First-principles data

Compound  Symmetry  Method  Conventional cell volume (22 atoms) [Å³]  Volume per atom [Å³]
SrY2F8  C2/m  HSE06  293.6  13.34